CsTlHfF6 (P312) | HSE06+BSE | binding energy of the lowest Q = 0 exciton: 1.797 eV | lowest optically allowed excitonic transition energy: 4.673 eV | RI at 589 nm (incl. excitons): 1.646
K2AgBi (Cmcm), electrons | HSE06 with spin–orbit coupling | thermopower at 900 K for a doping level of 1e+18 cm⁻³: -462 μV/K | thermopower at 900 K for a doping level of 1e+19 cm⁻³: -278 μV/K | thermopower at 900 K for a doping level of 1e+20 cm⁻³: -154 μV/K